| formula | space group | case | theory | remark | specific surface energy [J/m2] |
|---|---|---|---|---|---|
| BeFe₄WTiSi | I4₁md | (102)-oriented surface, spin polarization neglected | r2SCAN | may be polar | 3.21 |
| lanthanum tungsten molybdenum carbide (La₂WMoC₃) | Cm | (010)-oriented surface, slab thickness = 3.4 Å | PBEsol | - | 1.75 |
| VO₂(M1) | P2₁/c | (11-1)-oriented surface, O termination above V₂O₂ | r2SCAN | - | 0.31 |
| copper magnesium oxide (Cu₂Mg₇O₉) | P-1 | (023)-oriented surface, Cu₂Mg₇O₉ termination above Cu₂Mg₇O₉ | r2SCAN | - | 1.06 |